tetragonal Cu4BaSbAs2 [P4/mmm, no. 123] was studied in DFT (r2SCAN), where its energy above hull equals 36 meV/atom, its cohesive energy equals 3.60 eV/atom, its states at Fermi level equals 0.34 per eV per atom, its unenhanced Sommerfeld coefficient equals 6.48 mJ/(mol K²), its density equals 6.89 g/cm³ and its formation energy with spin-orbit coupling equals -0.357 eV/atom.
Within DFT (r2SCAN), monoclinic In7Au4Ca3 [C2/m, no. 12] is found to have an energy above hull of 21 meV/atom, a cohesive energy of 3.20 eV/atom, a states at Fermi level of 0.36 per eV per atom, an unenhanced Sommerfeld coefficient of 11.9 mJ/(mol K²), a density of 8.58 g/cm³ and a formation energy with spin-orbit coupling of -0.592 eV/atom.
Within DFT (r2SCAN), tetragonal InAg2SrS4 [I-42m, no. 121] is found to have an energy above hull of 22 meV/atom, a cohesive energy of 3.63 eV/atom, a states at Fermi level of 0.26 per eV per atom, an unenhanced Sommerfeld coefficient of 4.96 mJ/(mol K²) and a density of 4.93 g/cm³.
Within PBEsol+DMFT, VPd2Ag [Cmmm] is found to have an electronic heat capacity coefficient γ of 12.096 mJ/(mol K²).
Sm2Fe3Si5 [P4/mnc] was studied in DFT (r2SCAN), where its energy above hull equals 22 meV/atom, its states at Fermi level equals 0.22 per eV per atom, its unenhanced Sommerfeld coefficient equals 5.2 mJ/(mol K²), its density equals 6.65 g/cm³ and its net moment without 4f moments equals 0.00 μB per formula unit.
Within DFT (r2SCAN), LaIrGe [Pnma] is found to have an energy above hull of 56 meV/atom, a cohesive energy of 5.87 eV/atom, a states at Fermi level of 0.53 per eV per atom, an unenhanced Sommerfeld coefficient of 3.78 mJ/(mol K²), a density of 10.75 g/cm³ and a formation energy with spin-orbit coupling of -0.880 eV/atom.
Ag2HgSnS4 [I-42m] was studied in r2SCAN+rVV10, where its isochoric heat capacity (50 K) equals 80.8 J/(mol K), its isochoric heat capacity (100 K) equals 127.2 J/(mol K), its isochoric heat capacity (200 K) equals 172.0 J/(mol K), its isochoric heat capacity (298 K) equals 185.6 J/(mol K), its isochoric heat capacity (600 K) equals 196.0 J/(mol K) and its isochoric heat capacity (1000 K) equals 198.4 J/(mol K).
Within r2SCAN+rVV10, orthorhombic CH4I [Ama2, no. 40] is found to have an energy above hull of 56 meV/atom, a cohesive energy of 3.24 eV/atom, a states at Fermi level of 0.09 per eV per atom, an unenhanced Sommerfeld coefficient of 1.32 mJ/(mol K²), a density of 3.04 g/cm³ and a formation energy with spin-orbit coupling of -0.162 eV/atom.